DFT results

SCAN+rVV10 gives the (11-20) surface of MgAs2O6 (P-31m) (7.2 Å film) a calculated lowest direct bandgap of 2.512 eV.
r2SCAN meta-GGA gives O12PbSe4Sn (P-1) an orientationally averaged electronic relative permittivity ε_r,∞ of 3.695 and a n_avg (long-wavelength limit, mean over directions) of 1.922.
r2SCAN+rVV10 predicts that HgI6PaTl2 (R3) has a Pa 5f orbital occupancy per atom of 1.8, a VBM-referenced center of mass of the occupied Pa 5f partial DOS of -0.88 eV, an I 5p orbital occupancy per atom of 5.2 and a VBM-referenced center of mass of the occupied I 5p partial DOS of -2.58 eV.
HSE06 hybrid DFT predicts that ordered Mg0.25Zn0.75GeAs2 (P1) has a min. optical phonon freq. at Γ (imag. as negative) of 56.66 cm⁻¹.
DD-RSH-CAM predicts that a Si-on-Al substitution in huntite-type holmium aluminum borate (remark: 4f levels left out) has a (0/+) defect level above the top of the valence band of 7.90 eV, a (0/+) defect level below the bottom of the conduction band of 1.83 eV, a (-/0) defect level above the top of the valence band of 8.04 eV and a (-/0) defect level below the bottom of the conduction band of 1.70 eV.
r2SCAN+rVV10 with HSE06 band edges predicts that a Te-on-Se antisite in ordered GeTe0.5Se0.5 (R3m) (remark: further charges may be stable) has a (2-/0) defect level above the top of the valence band of 0.33 eV and a (2-/0) defect level below the bottom of the conduction band of 0.13 eV.
r2SCAN meta-GGA gives FeRh4Cu (P4/mmm) a g(E_F) of 1.31 per eV per atom.
r2SCAN meta-GGA gives Na3S6V2Zr (C2/m) a Weiss temperature θ_W of -24 K.
HSE06 hybrid DFT predicts that hexagonal palladium silicide has a min. optical phonon freq. at Γ (imag. as negative) of 41.99 cm⁻¹.
r2SCAN meta-GGA predicts that Fe8Ta3Zr (R3m) has a Zr 4d PDOS at E_F (states/eV/Zr atom) of 0.62, a Ta 5d PDOS at E_F (states/eV/Ta atom) of 1.50 and a Fe 3d PDOS at E_F (states/eV/Fe atom) of 0.56.
r2SCAN meta-GGA gives AgO8Rb3Se2 (P-3m1) a density-of-states mass of conduction electrons of 0.50 mₑ, a conduction band effective density of states N_c at 300 K of 8.8e+18 per cm³, an energy offset of the second conduction band from the first of 1.75 eV, a hole mass of 5.1 mₑ, a m_h* (DOS) of 15 mₑ and a N_v at 300 K of 1.5e+21 per cm³.
mBEEF gives elpasolite cesium sodium scandium chloride (-1% biaxial strain in the (001) plane) an average volume per atom of 29.6 Å^3/atom.